Calculated properties

Pt(111) [Fm-3m]/NiPS3(001) [C2/m] by r²SCAN+rVV10 with HSE06 band edges (remark: this method failed a lab check: a barrier's change between two metals on one substrate) -> electron barrier 1.51 eV, hole barrier 1.48 eV
Ca/AlAs(001) contact by r²SCAN with HSE06 band edges (remark: this method failed a lab check: a barrier's change between two contacts on one III–V crystal; this method failed a lab check: a barrier's change between two nitrides or other such compounds on Si or Ge) -> electron barrier 0.0309 eV, hole barrier 1.96 eV
Mo(110) [Im-3m]/SiO2(10-10) [P3_221] by r²SCAN+rVV10 with HSE06 band edges (remark: this method failed a lab check: a barrier's change between two metals on one substrate) -> electron barrier 3.46 eV, hole barrier 4.41 eV [experiment: Mo on SiO2 (amorphous): Schottky barrier for electrons 3.4 eV (film, 300 K, photoelectric threshold, metal into oxide, internal photoemission)]
P6/mmm YSi2(10-11) on P63cm YInO3(11-20) by r²SCAN+rVV10 with HSE06 band edges (remark: this method failed a lab check: a barrier's change between two metals on one substrate) -> electron barrier 0.16 eV, hole barrier 3.41 eV
MgPd(110) [Pm-3m]/ZrS3(001) [P2_1/m] by r²SCAN+rVV10 with HSE06 band edges (remark: this method failed a lab check: a barrier's change between two metals on one substrate) -> electron barrier 0.186 eV, hole barrier 1.78 eV
YCu5(10-10) [P6/mmm]/BaTiO3(100) [Amm2] by r²SCAN+rVV10 with HSE06 band edges (remark: this method failed a lab check: a barrier's change between two metals on one substrate) -> electron barrier 0.20 eV, hole barrier 3.31 eV
Ti3SiC2(0001) [P6_3/mmc]/Nb2O5(100) [C2/c] by r²SCAN+rVV10 with HSE06 band edges (remark: this method failed a lab check: a barrier's change between two metals on one substrate) -> electron barrier 0.32 eV, hole barrier 3.79 eV
DyH2(110) [Fm-3m]/GaN(11-20) [P6_3mc], fit 3 by r²SCAN+rVV10 with HSE06 band edges (remark: this method failed a lab check: a barrier's change between two metals on one substrate; 4f levels left out) -> electron barrier 0.752 eV, hole barrier 2.45 eV
a-Lu0.5Zr0.5O1.5N0.17 deposited on Ge by r²SCAN with hybrid band edges (remark: a learned potential made the glass; this method failed its lab check) -> electron barrier 2.178 eV, hole barrier 2.026 eV
Hf3Si2/diamond(110) contact by r²SCAN with HSE06 band edges (remark: this method failed its lab check) -> electron barrier 4.15 eV, hole barrier 1.15 eV
Ti3Cu4/ZnSe(001) contact by r²SCAN with HSE06 band edges (remark: this method failed its lab check) -> electron barrier 1.08 eV, hole barrier 1.21 eV
ZrB12/Ge(111) contact by r²SCAN with HSE06 band edges (remark: this method failed its lab check) -> electron barrier 0.58 eV, hole barrier 0.07 eV
Na/CdTe(110) contact by r²SCAN with HSE06 band edges (remark: this method failed a lab check: a barrier's change between two contacts on one III–V crystal; this method failed a lab check: a barrier's change between two nitrides or other such compounds on Si or Ge) -> electron barrier -0.57 eV, hole barrier 1.82 eV
1L-h-BN on an IrO2(110) electrode by r²SCAN+rVV10 with HSE06 band edges -> electron barrier 4.186 eV, hole barrier 1.435 eV
In(101)/Sr-terminated SrHfO3(101) interface by r²SCAN+rVV10 with HSE06 band edges -> electron barrier 2.26 eV
RhSi(100) [P2_13]/Cu3TaS4(100) [P-43m] by r²SCAN+rVV10 with HSE06 band edges (remark: this method failed a lab check: a barrier's change between two metals on one substrate) -> electron barrier 1.17 eV, hole barrier 1.67 eV